CaSbTe$_2$ (P4/mmm); r²SCAN+rVV10; cell volume (Z = 1) 126.6 Å³
GaLi$_2$O$_4$Sc (I$\bar{4}$); HSEsol; conventional cell volume 180.6 Å³; number of formula units Z 2
C$_2$Hf$_2$V (R$\bar{3}$m); PET-OMat-S (machine-learned potential); volume of the conventional unit cell (hexagonal axes, Z = 3) 199.1 Å³
Pt$_3$SeTe$_5$ (R3); HSE06+D3(BJ); conventional cell volume (hexagonal axes, Z = 3) 603.5 Å³; volume per atom 22.35 Å³
vacancy-ordered double perovskite Rb2SnBr6 (Fm-3m); LDA; volume of the conventional unit cell 1076 Å³; number of formula units Z 4
AsFrH (C2/m); r²SCAN+rVV10; unit cell volume (Z = 4) 349.1 Å³
Ag$_2$Se$_4$SiZn (Pc); HSE; unit cell volume 392.2 Å³; number of formula units Z 2; volume per atom 24.51 Å³
Al$_2$B$_2$EuO$_7$ (R32); r²SCAN; unit cell volume (hexagonal axes) 500.4 Å³; number of atoms in the cell 36